Calculated properties

At the DFT (r2SCAN) level, ordered Ba₀.₅Sr₀.₅ZrO₃ [Imm2, No. 44] shows a mass density of 5.80 g/cm^3, an energy relative to competing phases of 13 meV/atom and a cohesive energy per atom of 6.81 eV atom⁻¹.
At the DFT (r2SCAN) level, PrMg₂Ni₉ [R3̄m, No. 166] shows a V/N of 13.3 A^3/atom.